Simulation summary

Experimentally, Ca2O4Sn (Pbam) has a band gap of 5.05 eV.
Q: What does GW (G0W0@r2SCAN) give for Ca$_2$O$_4$Sn (Imma)?
A: The computed least direct gap is 4.87 eV, the quasiparticle weight at valence top is 0.77, the quasiparticle weight at conduction bottom is 0.84, the computed band gap with spin-orbit coupling is 4.41 eV and the computed least direct gap with spin-orbit coupling is 4.86 eV.